DFT results

DFT (PBE) gives TiCoSi (Pnma) a unit-cell volume (12 atoms) of 157.0 Å³.
SCAN0 gives La3LuS6 (P3m1, no. 156) a unit-cell volume of 255.1 Å³ and a number of atoms in the cell of 10.
SCAN+rVV10 predicts that Zr2O (Pnnm, no. 58) has a unit-cell volume of 94.47 Å³ and a number of atoms in the cell of 6.
r²SCAN+rVV10 predicts that RbNaPaS3 (P2_1/m, no. 11) has a unit-cell volume of 321.8 Å³, a number of atoms in the cell of 12 and a volume per atom of 26.82 Å³.
r2SCAN meta-GGA predicts that AcPdTl (Pnma, no. 62) has a unit-cell volume (Z = 4) of 317.4 Å³.
HSE06 hybrid DFT gives TiVIr6 (P-6m2, no. 187) a unit-cell volume (8 atoms) of 110.7 Å³.
r2SCAN meta-GGA predicts that Zn2InAsN4 (Pc, no. 7) has a unit-cell volume (16 atoms) of 198.2 Å³.
EAM (force field) gives Fe9Mo3Co2 (Amm2, no. 38) a unit-cell volume of 345.5 Å³, a number of formula units Z of 2 and a volume per atom of 12.34 Å³.
DFT (PBEsol) gives BiSbP2O10 (P-1, no. 2) a unit-cell volume of 189.3 Å³ and a number of formula units Z of 1.
revTPSS predicts that AgCu5P (P4/mmm, no. 123) has a unit-cell volume of 90.20 Å³, a number of atoms in the cell of 7 and a volume per atom of 12.89 Å³.
DFT (PBE) gives CdTl2In2As4Se (R3m, no. 160) a unit-cell volume (hexagonal axes) of 921.1 Å³, a number of atoms in the cell of 30 and a volume per atom of 30.70 Å³.
HSE06 hybrid DFT gives Zr2TiSnO8 (P2, no. 3) a unit-cell volume (12 atoms) of 140.3 Å³ and a volume per atom of 11.69 Å³.
DFT (PBEsol) predicts that TaWCo3Al3 (Pmm2) has a unit-cell volume of 105.7 Å³ and a number of formula units Z of 1.
r²SCAN+U+rVV10 predicts that MnSbF8 (Cmmm, no. 65) has a unit-cell volume (20 atoms) of 244.4 Å³.
AM05 gives Cd2SeS (Pmc2_1, no. 26) a unit-cell volume of 213.3 Å³ and a number of atoms in the cell of 8.
r2SCAN meta-GGA gives Pd2Cu3 (C2/m, no. 12) a unit-cell volume (10 atoms) of 129.5 Å³ and a volume per atom of 12.95 Å³.
Stillinger-Weber (force field) gives Cd3HgS4 (P3m1) a unit-cell volume of 199.3 Å³ and a number of formula units Z of 1.
r2SCAN meta-GGA predicts that Ca2Pd3O8 (R-3m, no. 166) has a unit-cell volume (hexagonal axes) of 501.5 Å³ and a number of formula units Z of 3.
MEAM (force field) predicts that PtCu4 (R-3m) has a unit-cell volume (hexagonal axes) of 191.2 Å³ and a number of atoms in the cell of 15.
r2SCAN meta-GGA gives Bi12GaO20 (I23, no. 197) a unit-cell volume (Z = 2) of 1039 Å³ and a volume per atom of 15.74 Å³.
N12-SX predicts that InYTe2 (Cm, no. 8) has a unit-cell volume of 276.4 Å³ and a number of atoms in the cell of 8.
DFT (PBEsol) predicts that ScInN2 (P-4m2, no. 115) has a unit-cell volume of 59.02 Å³ and a number of atoms in the cell of 4.
DFT (PBEsol) predicts that Cu5Ag3 (Amm2) has a unit-cell volume (Z = 2) of 215.0 Å³.
r2SCAN meta-GGA predicts that Nb3VO10 (P1, no. 1) (remark: doubtful: the cells may differ in a second way, such as a distortion that only some of them made, so their differences needn't come from the stated change) has a unit-cell volume of 288.2 Å³, a number of atoms in the cell of 14 and a volume per atom of 20.59 Å³.